DFT results

Q: What does r²SCAN+DMFT at 600 K with a fixed double counting, paramagnetic give for CrMn4B3 (space group I4/mcm) (double counting: fixed, bands: r2scan, kelvin: 600)?
A: The paramagnet's gap by DMFT is 0.0 eV, the paramagnet's largest lasting local moment along one axis by DMFT is 0.90 μB and the largest instantaneous local moment along one axis by DMFT is 2.12 μB.